Computed values

PBE0 gives benitoite (TiBaSi3O9) a calculated band gap of 5.86 eV.

HSE06 predicts that K2Cm2Ti3O10 (I4/mmm) has a calculated band gap of 3.46 eV.